DFT results

orthorhombic Ba2SrAl2Ge2 (Immm) by r²SCAN => conventional cell volume 430.4 Å³, number of formula units Z 2
trigonal Mg2NiO3 (P-3m1) by MACE-MPA-0 (machine-learned potential) => unit cell volume 58.18 Å³, number of formula units Z 1
Sn3SiGe (Imm2) by r²SCAN => unit-cell volume 581.2 Å³, number of formula units Z 4
InAlAsSb (Pmm2) by PBEsol => cell volume V (8 atoms) 226.6 Å³
hcp Co (P63/mmc) by SevenNet-l3i5 (machine-learned potential) => volume of the unit cell 21.62 Å³, number of atoms in the cell 2, volume per atom 10.81 Å³
Rh5PdZn6 (Cmmm) by r²SCAN => unit-cell volume 321.1 Å³, number of formula units Z 2
hexagonal ScGa3C3 (P-6m2) by r²SCAN => unit cell volume 97.59 Å³, number of atoms in the cell 7, volume per atom 13.94 Å³
LiCu3ZrTe4 (P-43m) by PET-OMat-S (machine-learned potential) => volume of the conventional unit cell 238.2 Å³, number of formula units Z 1
KFe4Sb12 skutterudite by r²SCAN => unit cell volume 791.9 Å³, number of atoms in the cell 34
orthorhombic RbCuSe (Cmcm) by r2SCAN+rVV10 => unit-cell volume (Z = 4) 381.2 Å³
orthorhombic Cd3MgO4 (Pmmm) by HSE06 => unit cell volume (8 atoms) 98.59 Å³
TlBiNiCl6 (P312) by r2SCAN+U+rVV10 => unit cell volume (9 atoms) 262.8 Å³
Sn5(BF4)F9 (P21/c) by r2SCAN+rVV10 => cell volume 1221 Å³, number of formula units Z 4
orthorhombic Cu2CdGeSe4 (Fmm2) by r²SCAN => volume of the conventional unit cell 739.7 Å³, number of formula units Z 4
cubic UAuCu4 (F-43m) by MACE-MPA-0 (machine-learned potential) (remark: not the ground state) => unit cell volume (Z = 4) 365.8 Å³
monoclinic TaNbMo2S7Se (Cm) by rev-vdW-DF2 => cell volume V 453.6 Å³, number of atoms in the cell 24
trigonal ZrSi7C8 (P3m1) by PET-OMat-S (machine-learned potential) => unit-cell volume 179.3 Å³, number of formula units Z 1, volume per atom 11.20 Å³
orthorhombic Li2(OH)I (Pnma) by r2SCAN+rVV10 => volume of the conventional unit cell 371.8 Å³, number of atoms in the cell 20, volume per atom 18.59 Å³
tetragonal ScNbSi (P4/nmm) by revTPSS => unit-cell volume 109.8 Å³, number of formula units Z 2
monoclinic NaFe3(SO4)2(OH)6 (C2) by r2SCAN+U => conventional cell volume (52 atoms) 513.2 Å³, volume per atom 9.870 Å³
Pd5Ag2Bi (I4/mmm) by r²SCAN => cell volume (Z = 2) 266.9 Å³
orthorhombic Nb2Cr4C3 (Pmma) by r²SCAN => conventional cell volume (Z = 4) 424.1 Å³, volume per atom 11.78 Å³
CsCu3TiS4 (P2) by r2SCAN+rVV10 => unit cell volume 216.9 Å³, number of formula units Z 1
Sc2Al2Si11C11O6 (P3m1) by r2SCAN+rVV10 => volume of the conventional unit cell (Z = 1) 336.3 Å³